Simulation summary

GaVF4 (C2/c, no. 15) by r2SCAN+U (remark: without LO-TO splitting) -> maximum zone-center phonon frequency (no LO-TO splitting) 569 1/cm
chalcopyrite CuAlSe2 (I-42d) by r²SCAN (remark: without LO-TO splitting) -> maximum zone-center phonon frequency (no LO-TO splitting) 367 1/cm